DFT results

cubic boron monoarsenide [#216], (110) surface, 16.9 Å thick; LAK; surface electron affinity (EA): 4.61 eV
Sr$_2$TbAlSe$_5$ (strontium terbium aluminum selenide) [#36]; r2SCAN+rVV10 with HSE06 band edges; Fermi-level limit for hole doping measured upward from the top of the valence band: 0.56 eV; E$_C$ − E$_F$ at the n-type dopability limit: -0.10 eV
TiPtAg2 [P21/m]; EAM (force field); minimum optical phonon frequency ω$_{min}$ at the Γ point (imaginary modes negative): 61.68 cm⁻¹
intermetallic Hf$_8$Rh$_3$Ag [#123]; r²SCAN; ρλ along the worst axis: 41.9 ×10⁻¹⁶ Ω m²